Computed values

compound, symmetry, system, theory, remark, result, experimental value
calcite-type zinc carbonate, -, Zn_i center, hybrid DFT (HSE06), further charges may be stable, transition level above valence band (+2/+1) 3.29 eV; transition level below conduction band (+2/+1) 2.54 eV; transition level above valence band (+1/0) 3.83 eV; transition level below conduction band (+1/0) 1.99 eV, -
Lu2Sn2O7, Fd-3m, "O vacancy, site 48f at 0.41 0.12 0.12", DD-RSH-CAM, further charges may be stable, transition level above valence band (+2/0) 3.43 eV; transition level below conduction band (+2/0) 2.21 eV, -
gallium(III) telluride (Ga2Te3), #9, "Te_Ga center, site 4a at 0.03 0.25 0.5", DD-RSH-CAM, -, transition level above valence band (0/-1) 0.48 eV; transition level below conduction band (0/-1) 1.01 eV; transition level above valence band (-1/-2) 1.36 eV; transition level below conduction band (-1/-2) 0.13 eV; transition level above valence band (-2/-3) 1.37 eV; transition level below conduction band (-2/-3) 0.12 eV, -
ordered Mg0.5Cd0.5Te, #156, H_i center, r2SCAN+rVV10 with HSE06 band edges, -, transition level above valence band (+1/-1) 1.12 eV; transition level below conduction band (+1/-1) 1.11 eV, -
ordered Cd0.5Zn0.5O, #33, Zn_i center, hybrid DFT (HSE06), further charges may be stable, transition level above valence band (+2/+1) 1.53 eV; transition level below conduction band (+2/+1) 0.07 eV; transition level above valence band (+1/0) 1.58 eV; transition level below conduction band (+1/0) 0.02 eV, -
amorphous HfSiO4, -, "Cl_i center, mean over sites", hybrid DFT (HSE06), this method failed its lab check; a learned potential made the glass, transition level above valence band (+1/0) 1.88 eV; transition level below conduction band (+1/0) 4.06 eV; transition level above valence band (0/-1) 1.24 eV; transition level below conduction band (0/-1) 4.70 eV; transition level above valence band (+1/-1) 1.56 eV; transition level below conduction band (+1/-1) 4.38 eV, -
ordered Hg0.75Cd0.25S, #121, S_Cd center, hybrid DFT (HSE06), further charges may be stable, transition level above valence band (+1/0) 0.67 eV; transition level below conduction band (+1/0) 0.15 eV, -
Al2SnB2O6F2, #141, v_F center, hybrid DFT (HSE06), -, transition level above valence band (+1/0) 4.06 eV; transition level below conduction band (+1/0) 1.28 eV; transition level above valence band (0/-1) 4.32 eV; transition level below conduction band (0/-1) 1.01 eV, -
Al3SmPb2O8, #224, Zr_Sm center, DD-RSH-CAM, "further charges may be stable; The perfect crystal gains by a distortion that a defect or a carrier set off in another calculation, so it is probably unstable at 0 K, and these numbers are for the undistorted form; 4f levels left out", transition level above valence band (+1/0) 4.70 eV; transition level below conduction band (+1/0) 0.55 eV; transition level above valence band (0/-1) 4.80 eV; transition level below conduction band (0/-1) 0.46 eV, -
sodium thioarsenite (Na3AsS3), #198, "v_Na center, site 4a at 0.08 0.08 0.08", r2SCAN with HSE06 band edges, further charges may be stable, transition level above valence band (0/-1) 1.05 eV; transition level below conduction band (0/-1) 2.38 eV, -
AlInMgTe4, #82, N_Te center, hybrid DFT (HSE06), further charges may be stable, transition level above valence band (0/-1) 0.33 eV; transition level below conduction band (0/-1) 1.85 eV, -
CdZn3Se4, P-4m2, interstitial H, r2SCAN+rVV10 with HSE06 band edges, -, transition level above valence band (+1/-1) 1.51 eV; transition level below conduction band (+1/-1) 0.59 eV, -
AlInCu2Te4, #82, Sn_In center, hybrid DFT (HSE06), -, transition level above valence band (+1/0) 0.82 eV; transition level below conduction band (+1/0) 0.73 eV; transition level above valence band (0/-1) 1.15 eV; transition level below conduction band (0/-1) 0.40 eV, -
Sr3CaO4, Cmmm, "Sr vacancy, site 2a at 0 0 0", r2SCAN with HSE06 band edges, further charges may be stable, transition level above valence band (-1/-2) 1.16 eV; transition level below conduction band (-1/-2) 3.66 eV, -
beta-Ga2O3, C2/m, "Ge on Ga's site, site 4i at 0.09 0 0.29", hybrid DFT (HSE06), further charges may be stable, transition level above valence band (+1/0) 4.18 eV; transition level below conduction band (+1/0) 0.03 eV, "Ga2O3 (β, C2/m): defect level below the conduction band 30 meV (for Ge, donor, low donor concentration limit, approximate, temperature-dependent Hall effect), defect level below the conduction band 30 meV (for Ge, donor, Ga site, temperature-dependent Hall effect)"
bixbyite indium(III) oxide, -, Hf_In-C_O associate, hybrid DFT (HSE06), C_O–Hf_In(+2) has rearranged away from the named sites, transition level above valence band (+2/0) 2.50 eV; transition level below conduction band (+2/0) 0.11 eV, -
Al2Ag2TeS3, #5, Ni_Al center, hybrid DFT (HSE06), -, transition level above valence band (+1/0) 0.01 eV; transition level below conduction band (+1/0) 2.59 eV; transition level above valence band (0/-1) 0.51 eV; transition level below conduction band (0/-1) 2.09 eV, -
SnHf3O8, #3, "F_O center, site 2e at 0.28 0.21 0.82", hybrid DFT (HSE06), -, transition level above valence band (+1/-1) 4.34 eV; transition level below conduction band (+1/-1) 1.17 eV, -
GeSiS4, I-4, P on Si's site, r2SCAN with HSE06 band edges, further charges may be stable, transition level above valence band (+1/-1) 2.63 eV; transition level below conduction band (+1/-1) 0.95 eV, -
Sr7ZrB6O18, #148, Cr_Zr center, r2SCAN with HSE06 band edges, -, transition level above valence band (-1/-2) 5.15 eV; transition level below conduction band (-1/-2) 0.71 eV, -
CaGeO3, P-1, interstitial H, hybrid DFT (HSE06), -, transition level above valence band (+1/-1) 4.21 eV; transition level below conduction band (+1/-1) 1.01 eV, -
diamond cubic silicon, #227, Si_i-Ge_Si associate, DFT (r2SCAN), -, transition level above valence band (+2/0) 0.44 eV; transition level above valence band (0/-1) 0.81 eV, -
dibarium silicide (Ba2Si), #62, "K_Ba center, site 4c at 0.02 0.25 0.17", DD-RSH-CAM, -, transition level above valence band (0/-1) 0.00 eV; transition level below conduction band (0/-1) 0.18 eV, -
Na2KP3O9, #2, "N_O center, site 2i at 0.15 0.87 0.35", r2SCAN with HSE06 band edges, -, transition level above valence band (0/-1) 2.58 eV; transition level below conduction band (0/-1) 4.58 eV, -